First-principles data

TlMnNbTe3 (P21/m, monoclinic) was studied in r²SCAN+rVV10, where its volume of the conventional unit cell equals 337.0 Å³ and its number of formula units Z equals 2. Within r²SCAN+rVV10, Ga4TiO8 (C2/m, monoclinic) is found to have a volume of the conventional unit cell (26 atoms) of 287.7 Å³. Within rev-vdW-DF2, CdGeN2 (cadmium germanium nitride) (P-6m2, hexagonal) is found to have a volume of the conventional unit cell of 65.09 Å³, a number of atoms in the cell of 4 and a volume per atom of 16.27 Å³. Hg3SSeTe (Imm2, orthorhombic) was studied in Stillinger-Weber (force field), where its volume of the conventional unit cell (12 atoms) equals 345.3 Å³. Within r²SCAN+rVV10, CeScCdH7 (P-1) is found to have a volume of the conventional unit cell (Z = 8) of 830.4 Å³. Within GGA-PBEsol, GaAl4As5 (Imm2) is found to have a volume of the conventional unit cell of 459.6 Å³, a number of formula units Z of 2 and a volume per atom of 22.98 Å³. Within GGA-PBE, beta1-divanadium hydride is found to have a volume of the conventional unit cell of 58.06 Å³, a number of atoms in the cell of 6 and a volume per atom of 9.677 Å³. LiSrGa2AlN4 (P42/m) was studied in r²SCAN+rVV10, where its volume of the conventional unit cell (Z = 4) equals 428.4 Å³. TiW3CN3 (P-6m2) was studied in SCAN, where its volume of the conventional unit cell (8 atoms) equals 80.04 Å³. PrScO3 (Pnma) was studied in r²SCAN, where its volume of the conventional unit cell equals 263.0 Å³, its number of atoms in the cell equals 20 and its volume per atom equals 13.15 Å³. Within r²SCAN, Sr2YPSe6 (P21) is found to have a volume of the conventional unit cell (20 atoms) of 597.4 Å³ and a volume per atom of 29.87 Å³. Within GGA-PBEsol, Ba2CuO2F (R-3m, rhombohedral) is found to have a volume of the conventional unit cell (hexagonal axes, Z = 3) of 379.0 Å³ and a volume per atom of 21.05 Å³. Within r²SCAN+U+rVV10, MgCo5MnO12 (P1) is found to have a volume of the conventional unit cell (Z = 1) of 187.5 Å³ and a volume per atom of 9.870 Å³. Pr2ZnPdO6 (P21/c, monoclinic) was studied in r²SCAN, where its volume of the conventional unit cell equals 246.4 Å³ and its number of atoms in the cell equals 20. Within EAM (force field), FeCo3PtNi3 (P4mm) is found to have a volume of the conventional unit cell (8 atoms) of 90.71 Å³. Within MACE-MPA-0 (machine-learned potential), YPdGa2Al4 (P4/mmm, tetragonal) is found to have a volume of the conventional unit cell (Z = 1) of 148.0 Å³.